Computed values

Crystal	Symmetry	System	Functional	Remark	Result
(100) grossite monocalcium dialuminate surface	-	top layer O, then Al, from the bulk band edges	DFT-r2SCAN	-	surface electron affinity 2.08 eV
Ag3Ba2Bi4In	P-4m2, No. 115	-	r2SCAN+rVV10	metallic, and in good metals electrons carry most of the heat	ratio of bulk to shear moduli (K/G) 3.44; longitudinal sound velocity 2.81 km/s; shear sound velocity 1.29 km/s; average speed of sound 1.45 km/s; Debye characteristic temperature 139 K; amorphous limit of the lattice thermal conductivity 0.31 W/(m·K)
Cl8PaSr2	C2/m, No. 12	-	r2SCAN+rVV10	-	ΔE to next VB (same spin) 2.53 eV; energy spacing ΔE between the α- and β-spin valence-band tops 2.53 eV
GaNi6Ti	P4/mmm, No. 123	-	DFT-r2SCAN	-	Ti magnetic moment -0.08 Bohr magnetons
AlCu4Ga3Sr2	P-4m2, No. 115	-	DFT-r2SCAN	-	wavelength of the reflectance dip 710 nm; minimum reflectance of the dip 69 %
CuIn4Ni	P4/mmm, No. 123	-	r2SCAN+rVV10	-	E_form -0.13 eV atom⁻¹
AcO6Ra2Ta	C2/m, No. 12	-	DFT-r2SCAN	-	energy above hull (E_hull) 0.0 meV per atom; cohesive energy Ec 6.42 eV atom⁻¹; calculated density 9.15 g cm⁻³; formation energy per atom including spin-orbit coupling -3.267 eV atom⁻¹
β-AlGa0.75In0.25O3/β-Ga1.5Al0.5O3 interface on a (−201) β-Ga1.5Al0.5O3 substrate	-	-	a dielectric-dependent hybrid + SOC	-	CBO (second layer relative to the first layer) -0.277 eV; theoretical bandgap of the first layer 5.802 eV; theoretical bandgap of the second layer 5.554 eV
Al5As3S3	Pmm2, No. 25	magnesium replacing aluminum (MgAl), Wyckoff site 2g, x = 0, y = 0.35, z = 0.03	r2SCAN with HSE06 band edges	further charges may be stable	photoluminescence linewidth at 300 K for recombination of a conduction-band electron with the defect in charge state 0 0.47 eV
La2Si6Sr	P6/mmm, No. 191	-	DFT-r2SCAN	-	EFG tensor eigenvalue Vzz for La -0.92 ×10²¹ V/m²; lanthanum electric field gradient (EFG) asymmetry parameter 0.00; La quadrupolar coupling constant CQ (absolute value) 4.58 MHz; max. NQR freq. (La) 0.981 MHz; EFG tensor eigenvalue Vzz for Si -3.04 ×10²¹ V/m²; silicon electric field gradient (EFG) asymmetry parameter 0.04
MoSi4TiV2	Pm, No. 6	-	DFT-PBEsol	-	lowest optical phonon frequency at Γ (imaginary shown as negative) 178.7 1/cm
Ti6CS2	C2/m	-	DFT-r2SCAN	-	interband ε2 at 3 eV 13; interband ε2 at 5 eV 9.1
Cu0.75Ag0.25GaTe2	I-42d	random alloy	r2SCAN+rVV10	-	average first-neighbour Cu–Te interatomic distance 2.56 Å; average first-neighbour Ag–Te interatomic distance 2.73 Å
K3Mg2ZnF9	P-3m1	-	DFT-r2SCAN	-	Zn quadrupolar coupling constant CQ (absolute value) 0.388 MHz; max. NQR freq. (Zn) 0.116 MHz
In7P4As3	R3m	-	GW (G₀W₀@r2SCAN)	-	theoretical VBM–CBM gap 0.70 eV
CoPt5Zn4	P4/mmm, No. 123	-	DFT-r2SCAN	-	E_form -0.52 eV atom⁻¹
MoSe4W	Cmm2, No. 35	-	r2SCAN+rVV10	-	energy difference ΔE (non-polar reference minus polar structure) 787 meV per atom
Li3CrV4O8	C2/m	-	r2SCAN+U	-	theoretical minimum direct band gap 0.27 eV
BrCl3I8	P1, No. 1	-2.25% biaxial strain parallel to (100), zero out-of-plane strain	r2SCAN+D3(BJ)	without LO-TO splitting	ω_max(Γ) 315 1/cm
(001) C4Nb5Ta surface	C2/m, No. 12	top layer half a plane of Nb, then Nb and C	DFT-r2SCAN	-	E_vac − EF 3.27 eV
ClO3SeTm	Pnma, No. 62	evaluated at temperature T = 300 K	DFT-r2SCAN	-	phonon thermal conductivity in the a direction inside one 100 nm grain 0.99 W/(m·K); single-grain lattice thermal conductivity κl (b axis, 100 nm grain) 3.1 W/(m·K); c-axis κph within one 100 nm crystallite 1.7 W/(m·K)
(100) Au5Ca surface	F-43m, No. 216	top layer 2 Au, then Ca	DFT-r2SCAN	-	E_vac − EF 4.56 eV
Dy2Mn12P7	P-6, No. 174	-	DFT-r2SCAN	4f moments left out	magnetization M 0.00 Bohr magnetons per atom
cubic perovskite barium metasilicate	-	-	DFT-PBEsol	doubtful	hole conductivity effective mass (directional harmonic mean) 0.904 m₀
platinum digermanide	Pnnm, No. 58	-	DFT-r2SCAN	-	interband ε2 at 3 eV 23; interband ε2 at 5 eV 10
O2VW	R-3m, No. 166	-	PBEsol+SOC	-	theoretical VBM–CBM gap 0.00 eV
AgPd2Y3	P4/mmm, No. 123	-	DFT-r2SCAN	-	CIE 1976 lightness 74; a* value 7; CIELAB b* (+ yellow, − blue) 17; C* 19
Ba3Fe2GdO9	P3m1, No. 156	-	r2SCAN+U	-	cell volume per atom 14.2 Å^3/atom
Br2CuFeI2	P1, No. 1	-	r2SCAN+U+rVV10	-	me* at 8° from a 5.5 m₀; electron effective mass at 12° from the normal to the ac plane 16 m₀; electron effective mass at 17° from the normal to the ab plane 30 m₀
La2O11Te4	C2/c, No. 15	-	DFT-r2SCAN	-	K 44.0 GPa
AsSnTe2Ti2	P-4m2, No. 115	-	rVV10	-	lowest optical phonon frequency at Γ (imaginary shown as negative) 67.74 1/cm
rock salt-structured VC(110) with an Os(0001) overlayer	-	-	r2SCAN+rVV10	-	separation work 5.41 J/m^2; work of adhesion (capped at twice the metal surface energy) 5.41 J/m^2; contact angle (CA) 61.1 °; film–substrate separation 1.37 Å